Calculated properties

WSi (tungsten silicide) (space group P4/nmm, #129), (001)-oriented surface, sites: 2 / RPA, on RPBE's structures / CO adsorption energy (RPA) -0.47 eV